Simulation summary

Sr2SnN (Cmcm) by r2SCAN+rVV10 -> CIELAB lightness L* 71, a* coordinate in CIELAB color space 2, b* coordinate in CIELAB colour space 6, CIELAB chroma C* 6
Sc3SiC3 (Cmcm, orthorhombic) by DFT-r2SCAN -> compression modulus 149 GPa
C22H38N2O6S2 (P-1) by r2SCAN+rVV10 -> average net Bader charge per C atom 0.02 e, average net Bader charge per H atom 0.09 e, average net Bader charge per O atom -1.41 e, average net Bader charge per N atom -1.10 e, average net Bader charge per S atom 3.40 e
rock salt barium monoxide (Fm-3m, cubic), carriers: electrons by a model fitted to full electron-phonon transport (PBEsol, on bands fitted to HSE06's) -> maximum n-type power factor (direction-averaged, from a model fitted to full matrix elements) 5.9 μW/(cm K²)
P-3m1 CaMg2N2(10-11) on P-1 CaGe2O5(100) by r2SCAN+rVV10 -> work of separation per unit area 2.08 J/m², shortest film–substrate distance 1.79 Å, interfacial dipole -2.40 eV
Al5Cu2NiRu6 (P4mm, tetragonal), substitutional Fe on the Ru site (Fe(Ru)) (site 3 of 6), x_Fe = 16.7% by MGGAC (remark: doubtful: the cells may be in different spin or electronic states, so their differences needn't come from the stated change) -> electronic density of states near the Fermi level (within about 0.4 eV) 0.674 states/eV per atom, net spin magnetization integrated over the cell 5.233 μB
AlMgSc6 (P4/mmm, tetragonal) by DFT-r2SCAN -> ⟨V_Bader⟩(Sc) 19.6 Å^3, ⟨V_Bader⟩(Mg) 29.9 Å^3, ⟨V_Bader⟩(Al) 37.8 Å^3
MnRhGeO6 (P42nm) by DFT-HSE06 -> calculated lowest direct bandgap 1.50 eV
Sr4Zr3TiO12 (P-1), F on O's site, site 2i at 0.44 0.49 0.26, in the growth that favours it most by r2SCAN with HSE06 band edges (remark: further charges may be stable) -> formation energy with the Fermi level at midgap -1.66 eV
AuCuPdSc (I-4m2, tetragonal) by DFT-r2SCAN -> ΔHf -0.62 eV atom⁻¹
Rh3NiSr2As4 (P-4m2, tetragonal) by DFT-r2SCAN -> average volume per atom 18.6 Å3/atom
PbZnCa (P6_3/mmc, hexagonal) by DFT-r2SCAN -> ⟨V_Bader⟩(Ca) 15.7 Å^3, ⟨V_Bader⟩(Zn) 22.2 Å^3, ⟨V_Bader⟩(Pb) 40.5 Å^3
copper silver sulfide (AgCuS) (Cmcm, orthorhombic), electrons by HSE06 + spin-orbit coupling -> Seebeck coefficient α for a doping density of 1e+18/cm³ at 900 K -656 μV/K, Seebeck coefficient α for a doping density of 1e+19/cm³ at 900 K -482 μV/K, Seebeck coefficient α for a doping density of 1e+20/cm³ at 900 K -294 μV/K, Seebeck coefficient α for a doping density of 1e+21/cm³ at 900 K -124 μV/K
sodium trihydrogen selenite (NaH3Se2O6) (P2_1/c, monoclinic) by r2SCAN shifted to the HSE06 gap -> n(589 nm) for E ⊥ bc 1.73, refractive index nb at 589 nm 1.74, RI at 589 nm (along c) 1.78
TiGe (Cmcm, orthorhombic) by DFT-PBEsol (remark: doubtful) -> mean Fermi speed 2.679 10⁵ m/s
NpNaRb2S4 (P2/m, monoclinic) by DFT-HSE06 -> calculated Eg 1.60 eV
AlMn2V6 (C2/m, monoclinic) by DFT-r2SCAN -> ⟨V_Bader⟩(V) 12.5 Å^3, ⟨V_Bader⟩(Mn) 15.6 Å^3, ⟨V_Bader⟩(Al) 13.1 Å^3
Cs3Sr2CaCl9 (P-3m1) by r2SCAN+rVV10 -> hole eff. mass (ab plane) 2.8 m_0, hole mass parallel to the c-axis 2.8 m_0
Zr7Ca2O16 (R-3, rhombohedral), temp. 300 K by DFT-r2SCAN -> single-grain lattice thermal conductivity κl (a axis, 100 nm grain) 3.6 W/m·K, κL along b in a single 100 nm grain 3.6 W/m·K, grain-interior phonon thermal conductivity parallel to c at 100 nm grain size 3.3 W/m·K
Ni4YSb2(100) slab (P4_2/mnm, tetragonal), 7.4 Å thick film by optPBE-vdW -> electronic density of states near the Fermi level (within about 0.2 eV) 1.258 states/eV per atom
sodium hexafluorogallate (Na3GaF6) (P2_1/c, monoclinic) by DFT-r2SCAN -> ⟨V_Bader⟩(Na) 8.1 Å^3, ⟨V_Bader⟩(Ga) 6.4 Å^3, ⟨V_Bader⟩(F) 15.0 Å^3
PbKAsF6 (P3, trigonal) by DFT-HSE06 -> calculated Eg 5.95 eV
Mg2Sr2SiGe (P4mm, tetragonal) by DFT-r2SCAN -> electronic density of states near the Fermi level (within about 0.4 eV) 0.081 states/eV per atom
ZnCdSe2 (Cm, monoclinic), self-trapped hole by r2SCAN+rVV10 (remark: no self-trapped carrier was found) -> energy gain of the trapped state over the delocalized state 0.00 eV